r²SCAN+SOC run on K₃Bi₂ScTe₆ in C2/m finished: valence-band spin splitting = 0.00 meV, linear spin-splitting coefficient for holes = 0.00 eV Å, conduction-band spin splitting = 0.00 meV, spin-splitting coefficient α_CB = 0.00 eV Å
DFT (r2SCAN) run on BaBAsO5 in P3121 finished: valence-band hole effective mass within the ab plane = 37 m₀, hole effective mass along c = 0.69 m₀
DFT (r2SCAN) run on EuY2F8 in Cm finished: Eu 5d PDOS per atom integrated over occupied states = 0.6, centre of gravity of the occupied Eu 5d states with respect to the top of the valence band = -8.26 eV, Eu 4f PDOS per atom integrated over occupied states = 7.0, centre of gravity of the occupied Eu 4f states with respect to the top of the valence band = -0.05 eV, Y 4d PDOS per atom integrated over occupied states = 0.9, centre of gravity of the occupied Y 4d states with respect to the top of the valence band = -8.58 eV
hybrid DFT (HSE06) run on CaMgPH in R3̄m finished: lowest optical phonon frequency at Γ (imaginary shown as negative) = 124.8 cm⁻¹
hybrid DFT (HSE06) run on Rb₃KIn₄P₄H₄ in R3m finished: ρ = 3.706 g/cm³, average nearest-neighbor distance = 2.250 Å, unit-cell edge length a = 8.387 Å, c = 19.48 Å, ⟨d⟩ from the P site to its 3 NNs = 2.572 Å
r²SCAN+U and HSE06 run on MgMnGe₂O₆ in C2/c finished: highest longitudinal-optic (LO) polar mode frequency = 894 cm⁻¹
r²SCAN+rVV10 run on hexagonal Sb2Te in P-3m1, at 600 K (remark: metallic, and in good metals electrons carry most of the heat; the lattice part leaves out scattering by electrons, so may be too high) finished: lattice thermal conductivity = 0.95 W/m-K, isotopically pure κ_ph = 0.95 W/m-K, lattice thermal conductivity κ_L for 100 nm grains = 0.88 W/m-K, phonon thermal diffusivity = 0.73 mm²/s, C_V per unit volume = 1.30 MJ/(m³ K), heat-capacity-weighted relative anharmonic linewidth (% of phonon frequency) = 4.9
DFT (r2SCAN) run on walstromite (BaCa₂Si₃O₉) finished: electron Fröhlich parameter α_e = 2.90, binding energy of the electron polaron = 155 meV, polaron-renormalized electron effective mass = 0.83 m₀, average LO phonon energy = 51 meV
r²SCAN+rVV10 run on HfNbS4 in C2/m finished: plasma frequency ω_p = 3.27 eV, v_F,rms = 4.66 ×10⁵ m/s, ρλ = 22.2 ×10⁻¹⁶ Ω m², minimum plasma frequency = 1.12 eV, max. plasma freq. = 4.21 eV, product of resistivity and electron mean free path along the most favourable axis = 14.0 ×10⁻¹⁶ Ω m²
hybrid DFT (HSE06) run on CaZn₃Se₄ in I4̄2m finished: ΔE_f = -1.09 eV atom⁻¹
DFT (r2SCAN) run on Zn2PtRu3O12 in Cmmm finished: ρ = 7.11 g/cm³, decomposition energy (negative if stable) = 49 meV/atom, E_coh per atom = 4.47 eV atom⁻¹, D(E_F) = 0.39 per eV per atom
DFT (r2SCAN) run on AgZn₃(CO₃)₄ in C2 finished: O 2p PDOS per atom integrated over occupied states = 4.9, centre of gravity of the occupied O 2p states with respect to the top of the valence band = -3.82 eV